[DFT-PBEsol] Ba2Ag2CTe (P-6m2): unit cell volume = 158.4 Å³, number of atoms in the cell = 6